YSc3S4 in Pm-3m
functional: PBEsol
directionally averaged linear coefficient of thermal expansion (CTE) at 300 K: 12.68 10⁻⁶/K
average Grüneisen parameter at 300 K: 1.939
isobaric heat capacity at 300 K: 187.20 J/(mol K)
entropy (298.15 K): 222.56 J/(mol K)